Simulation summary

| formula | symmetry | method | remark | result |
|---|---|---|---|---|
| MgCu2-type NpNi2 | - | HSE06 | - | volume of the unit cell 361.7 Å³; number of atoms in the cell 24 |
| rhombohedral ordered Mg0.5Zn0.5Te | #160 | revM06 | - | volume of the unit cell (hexagonal axes, 12 atoms) 370.8 Å³ |
| trigonal Hf3Ta3C4Ge2 | #156 | LDA | - | volume of the unit cell (Z = 1) 198.3 Å³ |
| orthorhombic BaCaCdAsBi | #36 | GGA-PBEsol | - | volume of the unit cell (Z = 4) 612.6 Å³ |
| Hg5ZnS2Te4 | P3m1 | GGA-PBEsol | doubtful | volume of the unit cell (12 atoms) 363.6 Å³ |
| tetragonal Cr5Au3 | #123 | MACE-MPA-0 (machine-learned potential) | - | volume of the unit cell (Z = 1) 126.8 Å³ |
| YCu2Ag2Zn2 | Imm2 | GGA-PBEsol | - | volume of the unit cell (14 atoms) 222.6 Å³; volume per atom 15.90 Å³ |
| tetragonal La2YZrO | #123 | r²SCAN+rVV10 | - | volume of the unit cell 124.9 Å³; number of formula units Z 1 |
| trigonal Pb2CdSe2Te | #156 | MACE-MPA-0 (machine-learned potential) | - | volume of the unit cell 177.6 Å³; number of atoms in the cell 6; volume per atom 29.60 Å³ |
| monoclinic K2TeBr3Cl3 | #8 | HSE06 | - | volume of the unit cell 608.2 Å³; number of formula units Z 2 |
| monoclinic La4Pt3Cu | #6 | r²SCAN | - | volume of the unit cell (8 atoms) 202.1 Å³ |
| cubic Sr2Pt | #225 | r²SCAN+rVV10 | - | volume of the unit cell 390.2 Å³; number of atoms in the cell 12; volume per atom 32.52 Å³ |
| Mg3In2Ga | Cmmm | GGA-PBEsol | - | volume of the unit cell (Z = 4) 509.3 Å³ |
| simple cubic arsenic | - | r²SCAN | - | volume of the unit cell 19.81 Å³; number of atoms in the cell 1 |
| hexagonal RhIn | #194 | rSCAN | - | volume of the unit cell 76.32 Å³; number of formula units Z 2; volume per atom 19.08 Å³ |
| trigonal InGa2NAs2 | #156 | r²SCAN | - | volume of the unit cell (Z = 1) 123.3 Å³ |
| trigonal Ga6NAs5 | #156 | GFN1-xTB (tight binding) | - | volume of the unit cell 265.0 Å³; number of atoms in the cell 12 |
| orthorhombic Li4CuNBrCl | #44 | WC | - | volume of the unit cell (Z = 2) 262.2 Å³; volume per atom 16.38 Å³ |
| BaAl2HfO6 | R32 | PBEsol+U | - | volume of the unit cell (hexagonal axes) 320.7 Å³; number of formula units Z 3; volume per atom 10.69 Å³ |
| rhombohedral aluminum arsenite | #148 | rev-vdW-DF2 | - | volume of the unit cell (hexagonal axes) 381.3 Å³; number of atoms in the cell 30 |
| hcp Al | P63/mmc | GGA-PBEsol | - | volume of the unit cell (2 atoms) 32.63 Å³ |
| Pb7Sn8NbTe16 | Cm | r²SCANh | - | volume of the unit cell (Z = 2) 2148 Å³ |
| ZrSi2N4 | I-42d | MACE-MPA-0 (machine-learned potential) | - | volume of the unit cell (28 atoms) 302.4 Å³; volume per atom 10.80 Å³ |
| monoclinic TaNbO5 | #11 | MACE-MPA-0 (machine-learned potential) | - | volume of the unit cell (Z = 2) 202.2 Å³ |
| monoclinic Sr2CaMgSe4 | #10 | r²SCAN+rVV10 | - | volume of the unit cell 213.0 Å³; number of atoms in the cell 8 |
| triclinic Cu15B16Se31(OH) | #1 | r²SCANh | - | volume of the unit cell (64 atoms) 1073 Å³ |
| orthorhombic BaY3Si2 | #57 | r²SCAN | - | volume of the unit cell (Z = 8) 1450 Å³; volume per atom 30.21 Å³ |
| V3Mo2Cr4 | P-3m1 | r²SCAN | - | volume of the unit cell 115.8 Å³; number of formula units Z 1 |
| orthorhombic Cu2CdGeTe4 | #40 | r²SCAN | - | volume of the unit cell 920.5 Å³; number of atoms in the cell 32; volume per atom 28.76 Å³ |
| orthorhombic Hf2Nb2CN2 | #44 | HSE06 | - | volume of the unit cell (14 atoms) 178.3 Å³ |
| CsCl-type strontium oxide | - | r²SCAN | - | volume of the unit cell (Z = 1) 29.88 Å³ |
| trigonal ScMg8N2 | #164 | r²SCAN | - | volume of the unit cell (Z = 1) 202.7 Å³ |